Computed values

At the r2SCAN+U level, Ni2PdF6 (space group P-31m) shows a heat of formation of -2.00 eV atom⁻¹.